Computed values

PSb3Sn2Zn2 (No. 5) by DFT (PBEsol) -> unit-cell volume 457.6 Å³, number of formula units Z 2
Au6ScZr2 (No. 12) by MACE-MPA-0 (machine-learned potential) -> unit-cell volume 345.1 Å³, number of atoms in the cell 18
BaGa2Mg4Si (No. 123) by SCAN+rVV10 -> unit-cell volume 188.3 Å³, number of atoms in the cell 8
CdMg3Se4 (No. 215) by r2SCAN+rVV10 -> unit-cell volume 212.8 Å³, number of atoms in the cell 8, volume per atom 26.60 Å³
Li6Na2O6Pt (No. 148) by r2SCAN meta-GGA -> unit-cell volume (hexagonal axes) 408.6 Å³, number of atoms in the cell 45, volume per atom 9.080 Å³
MoRe2S3Se2Te (No. 8) by r2SCAN+D3(BJ) -> unit-cell volume 364.5 Å³, number of formula units Z 2
W2Mo3 (Fmmm) by EAM (force field) -> unit-cell volume (20 atoms) 315.0 Å³
NaGe10MoTe8Se4 (P3m1) by r2SCAN+rVV10 -> unit-cell volume 611.3 Å³, number of atoms in the cell 24, volume per atom 25.47 Å³